HSE06 predicts that an Ag dopant on a Cu site in orthorhombic SnCuYS3 (Ama2) (1 in 6) has a calculated maximum gap around the Fermi energy of 2.134 eV and a calculated energy gap between occupied and unoccupied states of 2.134 eV.
r2SCAN with HSE06 band edges gives $\mathrm{Zn_{Pd}}$ in orthorhombic strontium zinc palladium oxide Sr$_{2}$ZnPdO$_{5}$ (No. 36) (in equilibrium with the competing phases the host would decompose into) (remark: further charges may be stable) a defect formation enthalpy with the Fermi energy at midgap of 1.78 eV.
r2SCANh gives Ga2SnGeO7 (Cm) a calculated bandgap of 3.62 eV.
r2SCAN+rVV10 gives glassy MgO-doped In$_{2}$O$_{3}$ (18.2 mol% MgO) (remark: a learned potential made the glass) a dens. of 6.57 g/cm^3.
r²SCAN predicts that cubic yttrium platinum oxide YPt$_{6}$O$_{8}$ (No. 200) has a K$_{0}$ of 210 GPa.
r2SCAN with HSE06 band edges predicts that $\mathrm{Ag_{i}}$ in rhombohedral silver copper oxide AgCu$_{3}$O$_{2}$ (No. 166) has a (+/0) defect level above the top of the valence band of 1.61 eV and a donor ionization energy (+/0) of 0.34 eV.
r2SCAN+U predicts that monoclinic NiAg$_{3}$Br$_{2}$F$_{6}$ (No. 12) has an average Bader volume of Ag of 17.4 Å³, an average Bader volume of Ni of 7.4 Å³, an average Bader volume of Br of 27.3 Å³ and an average Bader volume of F of 13.9 Å³.
BEEF-vdW gives AsP (R-3m) a N(E) within ~0.2 eV of E$_{F}$ of 0.138 states/eV per atom.
r2SCAN+rVV10 gives triclinic C$_{10}$H$_{16}$CdN$_{2}$O$_{4}$S$_{4}$ (No. 2) a m$_{e}$* of 5.60 m_e.
HSE06 predicts that $\mathrm{Cd_{Ga}}$–$\mathrm{C_{N}}$ in wurtzite gallium mononitride (No. 186) has a binding energy of the complex (($\mathrm{C_{N}}$–$\mathrm{Cd_{Ga}}$)$^{••}$ from $\mathrm{C_{N}}^{•}$ + $\mathrm{Cd_{Ga}}^{•}$, positive means attraction) of 3.03 eV, a binding energy of the complex (($\mathrm{C_{N}}$–$\mathrm{Cd_{Ga}}$)′ from $\mathrm{C_{N}}^{×}$ + $\mathrm{Cd_{Ga}}$′, positive means attraction) of 0.60 eV and a binding energy of the complex (($\mathrm{C_{N}}$–$\mathrm{Cd_{Ga}}$)′′ from $\mathrm{C_{N}}$′ + $\mathrm{Cd_{Ga}}$′, positive means attraction) of -0.85 eV.
HSE06 gives monoclinic TeSe$_{5}$ (No. 5) a calculated bandgap of 1.37 eV.
r²SCAN predicts that orthorhombic La-Ga-Al compound La$_{4}$Ga$_{3}$Al (No. 25) has an elastic stiffness C11 of 92.6 GPa, an elastic stiffness C12 of 25.0 GPa, an elastic stiffness C13 of 27.1 GPa, an elastic stiffness C22 of 80.7 GPa, an elastic stiffness C23 of 32.3 GPa and an elastic stiffness C33 of 80.2 GPa.